Simulation summary

Within HSE06@PBE, cubic InB3N4 in #215 (ε_biax = -0.75% in the (001) plane) is found to have a computed Eg^dir of 4.649 eV. Within PBEsol, tetragonal BaMg7Hg2 in #123 is found to have a mean atomic volume of 24.0 Å³/atom. Within PBE+D3(BJ), a sheet of TiMoSe4 in Pmma (3 layers) is found to have a cleavage energy Ecl of 0.59 J/m2. Within rev-vdW-DF2, GeBiSbTe4 in R3m is found to have a hole eff. mass (directional harmonic avg.) of 0.067 m_0, an isotropic shear modulus μ (Hill approximation) of 22.68 GPa, a Young's modulus (Voigt–Reuss–Hill average) of 55.73 GPa, a C11 of 74.93 GPa and a C12 of 17.00 GPa. trigonal RuAgRh2 in #156 was studied in PBEsol, where its E_form equals 0.21 eV atom⁻¹. Within r2SCAN, hexagonal SrPtAs in #187 is found to have a volumetric mass density of 8.37 g/cm³, a ΔE vs. competing phases of 7 meV/atom, an atomization energy per atom of 4.61 eV atom⁻¹ and a total density of states (TDOS) at EF of 0.48 per eV per atom. Within MACE-MPA-0 (machine-learned potential), trigonal AlB2P2As in #156 is found to have a C44 of 43.80 GPa, a polycrystalline Poisson's ratio ν (Hill average) of 0.283, a Vickers hardness (empirical model) of 7.574 GPa, a speed of sound (longitudinal, polycrystalline) of 6.972 km s⁻¹, a polycrystalline shear wave velocity of 3.835 km s⁻¹ and a Debye temperature ΘD from the average sound velocity of 515.4 K. Within r2SCAN, cubic V3Fe in #223 is found to have a magnetic moment of 0.00 μ_B/atom. cubic MgCu in #221 was studied in r2SCAN, where its compression modulus equals 77 GPa. Within PET-OMAD-S (machine-learned potential), CaF2-type nickel disilicide is found to have a polycrystalline Poisson's ratio ν (Hill average) of 0.356, a speed of sound (longitudinal, polycrystalline) of 6.748 km s⁻¹, a polycrystalline shear wave velocity of 3.186 km s⁻¹ and a Debye temperature ΘD from the average sound velocity of 453.1 K. Within r2SCAN+rVV10, trigonal La2Pt3Pb2Bi2 in #156 is found to have a volumetric mass density of 11.66 g/cm³, a ΔE vs. competing phases of 78 meV/atom, an atomization energy per atom of 4.99 eV atom⁻¹ and a total density of states (TDOS) at EF of 0.37 per eV per atom. Within PBEsol, TaWC in P3m1 (remark: without LO-TO splitting) is found to have a highest optical phonon frequency at Γ of 682 cm-1. Within r2SCAN+rVV10, antiperovskite Sr3PbO is found to have an E_form of -1.70 eV atom⁻¹. trigonal ordered Ga0.5Al0.5N in #156 (ε_biax = +1% in the (0001) plane) was studied in PBEsol, where its lattice parameter a equals 3.178 angstrom, its c equals 5.070 angstrom, its volumetric mass density equals 4.672 g/cm³, its ⟨dNN⟩ equals 1.916 angstrom, its minimum first-shell distance around Ga equals 1.944 angstrom and its maximum first-shell bond length around gallium equals 1.963 angstrom. Within PBEsol, KTaO3 in Pm-3m (+2% biaxial strain in the (001) plane) is found to have a frequency of the lowest Γ-point optical mode (negative values denote imaginary frequencies) of -173.4 cm-1. orthorhombic BaGa2Te4 in #66 was studied in r2SCAN+rVV10, where its largest principal effective mass of holes equals 0.96 m_0, its energy separation to the next band at the valence band maximum equals 0.00 eV, its smallest vertical gap to the next band up among states near the conduction band edge equals 1.34 eV and its minimum splitting between the top two valence bands near the VBM equals 0.00 eV.